Simulation summary

* 65.8PbO–18.8Bi$_2$O$_3$–15.4Ga$_2$O$_3$ glass (mol%): r²SCAN with HSE06's shift (remark: a learned potential made the glass) theoretical band gap energy by the Tauc method 2.740 eV, refractive index at 633 nm 2.370
* As$_5$Se$_{95}$ glass: r²SCAN with HSE06's shift (remark: a learned potential made the glass; this method failed a lab check: Tauc gap, between like materials) theoretical band gap energy by the Tauc method 1.586 eV
* 74.2HfO$_2$–25.8Al$_2$O$_3$ glass (mol%): r²SCAN with HSE06's shift (remark: a learned potential made the glass) theoretical band gap energy by the Tauc method 5.630 eV, refractive index at 633 nm 1.979
* Hf$_{0.44}$Si$_{0.38}$Zr$_{0.18}$O$_{1.263}$N$_{0.491}$ glass: r²SCAN with HSE06's shift (remark: a learned potential made the glass) theoretical band gap energy by the Tauc method 4.117 eV, refractive index at 633 nm 2.091
* amorphous Si57Mg43 oxynitride with 56% N: r²SCAN with HSE06's shift (remark: a learned potential made the glass) theoretical band gap energy by the Tauc method 4.464 eV, refractive index at 633 nm 1.830
* 38.5Ta$_2$O$_5$–46.2TiO$_2$–15.4Nb$_2$O$_5$ glass (mol%): r²SCAN with HSE06's shift (remark: a learned potential made the glass) theoretical band gap energy by the Tauc method 4.34 eV, refractive index at 633 nm 2.153
* Ge$_{28}$In$_8$Te$_{59}$Se$_5$ glass: r²SCAN with HSE06's shift (remark: a learned potential made the glass; this method failed a lab check: Tauc gap, between like materials) theoretical band gap energy by the Tauc method 0.562 eV
* Si$_{0.63}$Ba$_{0.22}$Al$_{0.15}$O$_{1.261}$N$_{0.296}$ glass: r²SCAN with HSE06's shift (remark: a learned potential made the glass) theoretical band gap energy by the Tauc method 5.195 eV, refractive index at 633 nm 1.668
* Hf$_{0.92}$Si$_{0.08}$O$_{0.839}$N$_{0.774}$ glass: r²SCAN with HSE06's shift (remark: a learned potential made the glass) theoretical band gap energy by the Tauc method 3.262 eV, refractive index at 633 nm 2.448
* 61.3TiO$_2$–31.2SiO$_2$–7.5Ta$_2$O$_5$ glass (mol%): r²SCAN with HSE06's shift (remark: a learned potential made the glass) theoretical band gap energy by the Tauc method 4.333 eV, refractive index at 633 nm 2.023
* Hf$_{0.36}$La$_{0.27}$Al$_{0.2}$Lu$_{0.17}$O$_{1.417}$N$_{0.175}$ glass: r²SCAN with HSE06's shift (remark: a learned potential made the glass) theoretical band gap energy by the Tauc method 4.127 eV, refractive index at 633 nm 2.055
* amorphous Al93Ti7 oxide: r²SCAN with HSE06's shift (remark: a learned potential made the glass) theoretical band gap energy by the Tauc method 4.520 eV, refractive index at 633 nm 1.720
* As$_{37}$Ga$_{23}$S$_{40}$ glass: r²SCAN with HSE06's shift (remark: a learned potential made the glass; this method failed a lab check: Tauc gap, between like materials) theoretical band gap energy by the Tauc method 1.441 eV
* Si$_{28}$Te$_{72}$ glass: r²SCAN with HSE06's shift (remark: a learned potential made the glass; this method failed a lab check: Tauc gap, between like materials) theoretical band gap energy by the Tauc method 1.26 eV
* Hf$_{0.81}$Si$_{0.19}$O$_{1.263}$N$_{0.491}$ glass: r²SCAN with HSE06's shift (remark: a learned potential made the glass) theoretical band gap energy by the Tauc method 3.907 eV, refractive index at 633 nm 2.191
* Ge$_{23}$Se$_{77}$ glass: r²SCAN with HSE06's shift (remark: a learned potential made the glass; this method failed a lab check: Tauc gap, between like materials) theoretical band gap energy by the Tauc method 1.749 eV
* 69SiO$_2$–31ZnO glass (mol%): r²SCAN with HSE06's shift (remark: a learned potential made the glass) theoretical band gap energy by the Tauc method 4.674 eV, refractive index at 633 nm 1.568
* amorphous B45Zn22Al17Ca16 oxide: r²SCAN with HSE06's shift (remark: a learned potential made the glass) theoretical band gap energy by the Tauc method 4.912 eV, refractive index at 633 nm 1.658
* 63.9Nb$_2$O$_5$–36.1SiO$_2$ glass (mol%): r²SCAN with HSE06's shift (remark: a learned potential made the glass) theoretical band gap energy by the Tauc method 4.28 eV, refractive index at 633 nm 1.989
* Ge$_{30}$Si$_{11}$Te$_{51}$S$_8$ glass: r²SCAN with HSE06's shift (remark: a learned potential made the glass; this method failed a lab check: Tauc gap, between like materials) theoretical band gap energy by the Tauc method 0.655 eV
* Hf$_{0.77}$Al$_{0.23}$O$_{1.667}$N$_{0.145}$ glass: r²SCAN with HSE06's shift (remark: a learned potential made the glass) theoretical band gap energy by the Tauc method 4.604 eV, refractive index at 633 nm 2.084
* amorphous Zr54Hf46 oxynitride with 42% N: r²SCAN with HSE06's shift (remark: a learned potential made the glass) theoretical band gap energy by the Tauc method 3.195 eV, refractive index at 633 nm 2.501
* amorphous Ti59Si41 oxide: r²SCAN with HSE06's shift (remark: a learned potential made the glass) theoretical band gap energy by the Tauc method 4.454 eV, refractive index at 633 nm 1.927
* 67.5ZrO$_2$–22.5Ta$_2$O$_5$–9.9Al$_2$O$_3$ glass (mol%): r²SCAN with HSE06's shift (remark: a learned potential made the glass) theoretical band gap energy by the Tauc method 4.867 eV, refractive index at 633 nm 2.082